Simulation summary

formula, symmetry, case, functional, remark, result, experimental value
"α-Th(111) grown on 4H SiC(0001)B, lattice match 2", -, -, r2SCAN+rVV10, this method failed a lab check: work of separation, work of separation 3.98 J/m², -
magnesium titanium nitride MgTi2N3, Fddd, -, r2SCAN, -, volume 9.6 Å³/atom, -
intermetallic MgTiIrZn, F-43m, -, HSE06, -, volume 15.1 Å³/atom, -
ordered Mg0.2Cd0.8S0.8Te0.2, I-4m2, -, MACE-MPA-0 (machine-learned potential), -, formation energy -0.75 eV/atom, -
magnesium titanium oxide Mg6TiO8, Fm-3m, "fluorine replacing oxygen, site 24e at 0.23 0 0, in the growth that favours it most", r2SCAN with HSE06 band edges, further charges may be stable, formation energy with Fermi level in mid gap -0.67 eV, -
intermetallic ZrNbCo4Sn2, P4/mmm, -, r2SCAN+rVV10, -, largest atomic moment 1.37 μB; magnetisation 0.49 T; size of the spin polarisation at Fermi level 100 %; lead of parallel spins over the best other order 146 meV per magnetic atom, -
alpha-AgGaO2, R-3m, Ga vacancy, r2SCAN with HSE06 band edges, -, zero phonon line (electron capture at charge -2) 0.98 eV, -
TaBe3, R-3m, -, r2SCAN, "metallic, and in good metals electrons carry most of the heat", bulk over shear modulus 1.13; longitudinal sound speed 6.68 km/s; transverse sound speed 4.26 km/s; mean sound speed 4.68 km/s; Debye temperature 639 K; minimum lattice thermal conductivity 1.8 W/(m K), -
GeTe2, Ibam, -, rev-vdW-DF2, -, calculated band gap 0.00 eV, "GeTe2 (phase not stated): optical gap = 0.7 eV (film, crystallised by annealing at 200 C, 100 nm thick, Tauc plot)"
Hf2(PO4)2(SO4), Cc, -, r2SCAN, -, electron mass (at 14° from c) 5.2 m_e; electron mass (at 14° from the normal to the bc plane) 7.8 m_e; electron mass (along b) 10 m_e, -
samarium palladium silicide SmPd2Si, Pnma, -, r2SCAN, -, interband ε2 (0.5 eV) 50; interband ε2 (0.75 eV) 36; interband ε2 (1 eV) 30; interband ε2 (1.25 eV) 27; interband ε2 (1.5 eV) 26; interband ε2 (2 eV) 21, -
barium indium hydride BaIn2H2, P-3m1, -, PET-OMAD-S (machine-learned potential), -, volume 20.1 Å³/atom, -
PtNi2In, I-4m2, -, RPA@r2SCAN, -, formation energy -0.27 eV/atom, -
PuSb4O12, Im-3, -, r2SCAN+U, -, other spins edge below the valence band top 0.00 eV; other spins edge above the conduction band bottom 0.00 eV, -
YAg5, F-43m, -, r2SCAN, -, states at the Fermi level 0.55 per eV per atom, -
calcium tin antimonide CaSn2Sb2, Cmcm, -, r2SCAN+rVV10, -, width of hyperbolic range 0.00 eV; mean interband ε2 from 800 to 2500 nm 62, -